Calculated properties

gamma-Na2B4O7 (P-1) was studied in r2SCAN, where its E_f equals -2.53 eV per atom. Measurements on Na2B4O7 (phase not stated) find a formation enthalpy of -3291.1 kJ/mol, or -2.6238 eV/atom (298 K).
O on Sb's site in KSb (P21/c) (site 4e at 0.32 0.6 0.29) was studied in DD-RSH-CAM, where its (+/0) level relative to the valence band maximum equals 0.62 eV, its (+/0) level's depth below the conduction band minimum equals 0.86 eV, its (0/-) level relative to the valence band maximum equals 0.81 eV and its (0/-) level's depth below the conduction band minimum equals 0.67 eV.